[r²SCAN+rVV10] RuSi(110) covered by KO(110): separation work = 1.29 J/m², shortest interatomic distance across the interface = 1.77 angstrom, interface dipole (ID) = -3.38 eV
[r2SCAN] palladium(II) selenide in No. 84, V_Se (q = 0), selenium-rich environment: formation energy of the unrelaxed defect = 3.11 eV, change in net magnetic moment = 0.0 Bohr magnetons
[r²SCAN+rVV10] C13H8BBr9N6Pd in P-1: energy above hull (E_hull) = 415 meV per atom, E_coh per atom = 4.43 eV per atom, ρ = 2.94 g/cm3
[r2SCAN] Sc₂Te in No. 62: modulus of elasticity in shear = 42 GPa, Young's modulus (Y) = 106 GPa